Simulation summary

* HgS0.381Te0.619 (space group P3221), random alloy: DFT-HSE06 band gap from the valence band maximum to the conduction band edge at M 1.48 eV